{"formula": "Ho2Pt3Al9", "sg": "Cmcm", "xc": "r2SCAN meta-GGA", "cell volume V (Z = 4) [Å³]": 933.5, "volume per atom [Å³]": 16.67}
{"formula": "BaLa2Pd9", "sg": "R-3m", "xc": "r2SCAN meta-GGA", "cell volume (hexagonal axes, 36 atoms) [Å³]": 705.2}
{"formula": "Sc2S5", "sg": "C2", "xc": "r²SCAN+rVV10", "conventional cell volume [Å³]": 273.7, "number of formula units Z": 2}
{"formula": "WV2TaC4", "sg": "R3m", "xc": "HSE06 hybrid DFT", "unit-cell volume (hexagonal axes, 24 atoms) [Å³]": 232.8}
{"formula": "YbCuBi", "sg": "P63mc", "xc": "r²SCAN+rVV10", "cell volume (Z = 2) [Å³]": 135.5, "volume per atom [Å³]": 22.59}
{"formula": "TiVGaC", "sg": "P-3m1", "xc": "r2SCAN meta-GGA", "cell volume [Å³]": 101.4, "number of formula units Z": 2}
{"formula": "Hf4V3C3Cl7F", "sg": "P3m1", "xc": "r2SCAN meta-GGA", "volume of the conventional unit cell (18 atoms) [Å³]": 322.7}
{"formula": "Ba6AuAs2", "sg": "C2/m", "xc": "r²SCAN+rVV10", "unit-cell volume (18 atoms) [Å³]": 890.6}